{"formula": "Mg3CdO4", "sg": "Cmmm", "xc": "DFT-r2SCAN", "pressure derivative of the band gap [meV/GPa]": 33.4, "calculated derivative of the band gap with respect to ln V [eV]": -5.33, "calculated dE_g^dir/d ln V [eV]": -6.14, "incompressibility K [GPa]": 159}